With DFT-HSE06, we obtain for Pt2GeSi2 (space group P63/mmc) a formation energy of -0.59 eV atom⁻¹.
With DFT-r2SCAN, we obtain for CuCsSe2 (space group Pmmm) a formation energy of -0.68 eV atom⁻¹.
With DFT-r2SCAN, we obtain for Y3Rh4B4C3 (space group I4/mmm) a G-modulus of 70.0 GPa, a Young modulus of 187 GPa, a Poisson coefficient of 0.34, a density of 7.00 g/cm3, a B of 192 GPa and an A^U of 0.98.
Calculations on ZrW3S7Te (space group P3m1) (+1.6% biaxial strain in the (0001) plane) with rev-vdW-DF2 yield an atomic volume of 20.2 A^3/atom.
With DFT-HSE06, we obtain for ZrZnF6 (space group R-3) a formation energy of -3.41 eV atom⁻¹.
Calculations on Sb2Te2Se (space group R3m) with HSE06 + spin-orbit coupling yield a Seebeck coefficient along c at zero doping and T = 900 K of 163 μV/K.
With DFT-r2SCAN, we obtain for GaIn3P2As2 (space group Amm2) an atomic volume of 25.6 A^3/atom.
With RPA+ on HSE06's orbitals, we obtain for vacancy-assisted diffusion of substitutional S on O sites in polar orthorhombic HfO2 (q=+2) (remark: this method missed its lab check) an E_m along [0 0 1] of 1.70 eV.